First-principles data

Zn/Al-doped In2O3 glass (11 cation % Zn and 10 cation % Al) / r2SCAN+rVV10 (remark: a learned potential made the glass; this method failed its lab check; its conductivities tend to be low) / Allen-Feldman thermal conductivity (600 K) 0.869 W/(m K)
(Si0.92Zr0.08)O2 glass / r2SCAN+rVV10 (remark: a learned potential made the glass; this method failed its lab check; its conductivities tend to be low) / Allen-Feldman thermal conductivity (600 K) 1.06 W/(m K)
amorphous Sb34P14Te52 / r2SCAN+rVV10 (remark: a learned potential made the glass; this method failed its lab check; its conductivities tend to be low) / Allen-Feldman thermal conductivity (100 K) 0.154 W/(m K) / Allen-Feldman thermal conductivity (150 K) 0.161 W/(m K) / Allen-Feldman thermal conductivity (200 K) 0.163 W/(m K) / Allen-Feldman thermal conductivity (250 K) 0.164 W/(m K) / Allen-Feldman thermal conductivity (400 K) 0.166 W/(m K) / Allen-Feldman thermal conductivity (500 K) 0.166 W/(m K)
IZO glass (In:Zn = 93:7) / r2SCAN+rVV10 (remark: a learned potential made the glass; this method failed its lab check; its conductivities tend to be low) / Allen-Feldman thermal conductivity (600 K) 0.901 W/(m K)
antimony-tellurium glass (43 at.% Sb and 57 at.% Te) / r2SCAN+rVV10 (remark: a learned potential made the glass; this method failed its lab check; its conductivities tend to be low) / Allen-Feldman thermal conductivity (100 K) 0.149 W/(m K) / Allen-Feldman thermal conductivity (150 K) 0.156 W/(m K) / Allen-Feldman thermal conductivity (200 K) 0.158 W/(m K) / Allen-Feldman thermal conductivity (250 K) 0.159 W/(m K) / Allen-Feldman thermal conductivity (400 K) 0.161 W/(m K) / Allen-Feldman thermal conductivity (500 K) 0.161 W/(m K)
amorphous Hf85Al15 oxide / r2SCAN+rVV10 (remark: a learned potential made the glass; this method failed its lab check; its conductivities tend to be low) / Allen-Feldman thermal conductivity (100 K) 0.390 W/(m K) / Allen-Feldman thermal conductivity (150 K) 0.546 W/(m K) / Allen-Feldman thermal conductivity (200 K) 0.670 W/(m K) / Allen-Feldman thermal conductivity (250 K) 0.763 W/(m K) / Allen-Feldman thermal conductivity (400 K) 0.916 W/(m K) / Allen-Feldman thermal conductivity (500 K) 0.965 W/(m K)
arsenic-tellurium-selenium glass (5 at.% As, 25 at.% Te and 70 at.% Se) / r2SCAN+rVV10 (remark: a learned potential made the glass; this method failed its lab check; its conductivities tend to be low) / Allen-Feldman thermal conductivity (600 K) 0.128 W/(m K)
amorphous Zr37Al34Ta29 oxide / r2SCAN+rVV10 (remark: a learned potential made the glass; this method failed its lab check; its conductivities tend to be low) / Allen-Feldman thermal conductivity (600 K) 1.07 W/(m K)
Si23.2Mg18.2O46.2N12.3 glass / r2SCAN+rVV10 (remark: a learned potential made the glass; this method failed its lab check; its conductivities tend to be low) / Allen-Feldman thermal conductivity (600 K) 1.37 W/(m K)
germanium-antimony-sulfur glass (17 at.% Ge, 33 at.% Sb and 50 at.% S) / r2SCAN+rVV10 (remark: a learned potential made the glass; this method failed its lab check; its conductivities tend to be low) / Allen-Feldman thermal conductivity (100 K) 0.141 W/(m K) / Allen-Feldman thermal conductivity (150 K) 0.153 W/(m K) / Allen-Feldman thermal conductivity (200 K) 0.159 W/(m K) / Allen-Feldman thermal conductivity (250 K) 0.163 W/(m K) / Allen-Feldman thermal conductivity (400 K) 0.167 W/(m K) / Allen-Feldman thermal conductivity (500 K) 0.168 W/(m K)
amorphous Ge15S50Te35 / r2SCAN+rVV10 (remark: a learned potential made the glass; this method failed its lab check; its conductivities tend to be low) / Allen-Feldman thermal conductivity (100 K) 0.126 W/(m K) / Allen-Feldman thermal conductivity (150 K) 0.134 W/(m K) / Allen-Feldman thermal conductivity (200 K) 0.138 W/(m K) / Allen-Feldman thermal conductivity (250 K) 0.140 W/(m K) / Allen-Feldman thermal conductivity (400 K) 0.143 W/(m K) / Allen-Feldman thermal conductivity (500 K) 0.143 W/(m K)